First-principles data

DFT-r2SCAN predicts that the (110) surface of CrTiMoO6 (P42nm) has a specific surface energy of 0.79 J/m².